DFT results

With MACE-MPA-0 (machine-learned potential), we obtain for Nb<sub>2</sub>ZrSrO<sub>8</sub> (C2, #5) a unit cell volume (Z = 2) of 309.7 Å³ and a volume per atom of 12.90 Å³. With PET-OMat-S (machine-learned potential), we obtain for Ni2CuZn3 (P4/mmm) a unit cell volume (Z = 1) of 74.01 Å³ and a volume per atom of 12.33 Å³.